* tetragonal ordered IrCo<sub>2</sub>Al<sub>0.5</sub>Ga<sub>2.5</sub> (space group I4/mmm): PBEsol+DMFT electronic specific-heat coefficient γ 12.060 mJ/(mol K²)
* MnTi4S8 (space group C2/m): r2SCAN convex hull distance ΔE<sub>hull</sub> 0.0 meV per atom, cohesive energy (E<sub>coh</sub>) 5.02 eV per atom, density of states at the Fermi energy 0.35 per eV per atom, unenhanced Sommerfeld coefficient γ 10.7 mJ/(mol K²), ρ<sub>calc</sub> 3.44 g/cm^3